DFT results

PtCdAl2 (#164)
functional: PBEsol
cell volume: 78.86 Å³
number of formula units Z: 1
volume per atom: 19.71 Å³

trigonal Te
functional: PET-OMat-S (machine-learned potential)
remark: doubtful: it relaxed to a cell whose proportions differ from the given one's by over 8%
cell volume V: 105.5 Å³
number of atoms in the cell: 3

VGe2 (#139)
functional: OFR2
unit cell volume: 86.06 Å³
number of atoms in the cell: 6
volume per atom: 14.34 Å³

AlMo6S8 (#1)
functional: r2SCAN
unit cell volume (15 atoms): 274.3 Å³
volume per atom: 18.29 Å³

RhAl (#166)
functional: r2SCAN
volume of the conventional unit cell (hexagonal axes, 6 atoms): 79.18 Å³

LaRu2Zn (#194)
functional: PBEsol
unit-cell volume (Z = 6): 422.4 Å³
volume per atom: 17.60 Å³

Ta2Nb2CN (#156)
functional: r²SCAN+SOC
unit-cell volume: 82.32 Å³
number of formula units Z: 1

SiO2 (#8)
functional: r2SCAN
conventional cell volume (Z = 24): 1353 Å³
volume per atom: 18.79 Å³

VMoSi4 (#12)
functional: PBEsol
cell volume: 154.8 Å³
number of formula units Z: 2

IrIn5 (I4/mcm)
functional: r2SCAN
volume of the unit cell (Z = 4): 543.4 Å³

CsP2O4N (#31)
functional: r2SCAN
cell volume (Z = 2): 280.3 Å³
volume per atom: 17.52 Å³

Sc3AsS2 (#164)
functional: PBEsol
conventional cell volume (Z = 1): 107.7 Å³
volume per atom: 17.95 Å³

CaAg2F8 (#97)
functional: r2SCAN
unit-cell volume (22 atoms): 319.7 Å³

HfZrN2O (#107)
functional: PBEsol
cell volume: 173.1 Å³
number of atoms in the cell: 10
volume per atom: 17.31 Å³

K5Pb3CuI12 (#1)
functional: HSEsol
cell volume V (Z = 1): 967.9 Å³
volume per atom: 46.09 Å³

Y4AuC2 (#63)
functional: r2SCAN
volume of the conventional unit cell: 584.6 Å³
number of formula units Z: 4

K2FeF5 (#123)
functional: r2SCAN
unit-cell volume (Z = 1): 136.4 Å³

Fe3Ni3Ga2 (#69)
functional: PET-OMat-S (machine-learned potential)
remark: doubtful: it relaxed to a cell whose proportions differ from the given one's by over 8%
volume of the unit cell (32 atoms): 380.2 Å³
volume per atom: 11.88 Å³

Ni6RhCu (#225)
functional: r2SCAN
unit cell volume (32 atoms): 356.8 Å³
volume per atom: 11.15 Å³

In4GaP5 (R3m)
functional: PET-OMat-S (machine-learned potential)
volume of the conventional unit cell (hexagonal axes, 30 atoms): 760.0 Å³
volume per atom: 25.33 Å³

Au3In3S3Te2Se (#8)
functional: PET-OMat-S (machine-learned potential)
cell volume: 704.1 Å³
number of formula units Z: 2
volume per atom: 29.34 Å³

B11 ZrAg (P4/nmm)
functional: r2SCAN
cell volume (4 atoms): 81.20 Å³

TaNbGe2Si2 (#38)
functional: PBEsol
volume of the unit cell: 182.1 Å³
number of formula units Z: 2

Fr4HgSb2 (#166)
functional: r²SCAN+rVV10
volume of the unit cell (hexagonal axes, Z = 3): 1163 Å³

Cs3TlSn2Cl12 (P-4m2)
functional: PET-OMat-S (machine-learned potential)
volume of the conventional unit cell: 601.6 Å³
number of atoms in the cell: 18

NiCu4Al5 (#12)
functional: PET-OMat-S (machine-learned potential)
cell volume (Z = 2): 274.1 Å³
volume per atom: 13.71 Å³

ZrRuAuZn (#47)
functional: r²SCAN+rVV10
cell volume: 64.42 Å³
number of formula units Z: 1

AlNi (R-3m)
functional: PET-OMAD-S (machine-learned potential)
volume of the unit cell (hexagonal axes): 73.34 Å³
number of atoms in the cell: 6

TbNiGe (#62)
functional: r2SCAN
cell volume (Z = 4): 212.2 Å³

NbCu2 (#191)
functional: r²SCAN-L
volume of the unit cell (Z = 1): 41.24 Å³

MgCoFe4O8 (C2/m)
functional: r²SCAN+U
cell volume: 295.1 Å³
number of atoms in the cell: 28
volume per atom: 10.54 Å³

NbW2S4Te2 (#8)
functional: optB88-vdW
unit-cell volume (Z = 2): 388.6 Å³
volume per atom: 21.59 Å³